Calculated properties

With DFT (LDA), we obtain for In2Pb in C2/m a unit cell volume (Z = 4) of 314.8 Å³. With DFT-r2SCAN, we obtain for rhombohedral La₃NaO₅ in #166 a unit cell volume (hexagonal axes, Z = 6) of 865.1 Å³. With r²SCAN+rVV10, we obtain for rhombohedral potassium tribromide in #166 a unit cell volume (hexagonal axes) of 380.0 Å³ and a number of atoms in the cell of 12. Calculations on orthorhombic CuPd₈Ge₂ in #71 with DFT-r2SCAN yield a unit cell volume of 325.8 Å³ and a number of formula units Z of 2.